Simulation summary

ErWO₄Cl (#12)
functional: r²SCAN
electric field gradient V_zz at W: 18.1 ×10²¹ V/m²
(V_xx − V_yy)/V_zz at the W site: 0.22
electric field gradient V_zz at Cl: 4.05 ×10²¹ V/m²
(V_xx − V_yy)/V_zz at the Cl site: 0.44
size of the Cl NMR quadrupolar coupling C_Q: 8.01 MHz
maximum chlorine nuclear quadrupole resonance (NQR) frequency: 4.13 MHz

CaMnTi(PO4)3 (Cc)
functional: r2SCAN+U
root-mean-square displacement of Ca along one axis at 0 K: 0.054 Å
root-mean-square displacement of Mn along one axis at 0 K: 0.039 Å
root-mean-square displacement of Ti along one axis at 0 K: 0.039 Å
root-mean-square displacement of P along one axis at 0 K: 0.040 Å
root-mean-square displacement of O along one axis at 0 K: 0.063 Å

Ta₄C₃N (#221)
functional: r²SCAN
volume per atom: 11.0 Å3/atom

MgCd4Se5 (I-4), (100) surface, 4.8 Å film
functional: r²SCAN
computed bandgap energy: 1.84 eV

Sr₂Co₅B₄ (#69)
functional: r²SCAN
size of the B NMR quadrupolar coupling C_Q: 0.503 MHz
maximum boron nuclear quadrupole resonance (NQR) frequency: 0.252 MHz

KAg2(SeO3)2 (P-1)
functional: r²SCAN
computed bandgap energy: 0.34 eV

TaRuSb (110) [F4̄3m] on Cu₂HgGeS₄ (110) [I4̄2m]
functional: r2SCAN+rVV10 with HSE06 band edges
valence band offset ΔE_v (positive if lower in Cu₂HgGeS₄): 0.03 eV
conduction band offset ΔE_c (positive if lower in Cu₂HgGeS₄): 0.20 eV

NiSi2 (Fm-3m), +2.25% biaxial strain in the (110) plane
functional: LDA
wavenumber of the lowest-lying optical phonon at the Brillouin zone centre (negative if imaginary): 284.6 cm⁻¹